Computed values

## PtSnS₂SeTe (space group P1, triclinic)
vdW-DF3-opt1 results
remark: doubtful: it includes the strain energy of another functional's geometry
ΔE_mix vs. Pm Pt₂S₂SeTe and Pm Sn₂S₂SeTe: -9.422 meV/atom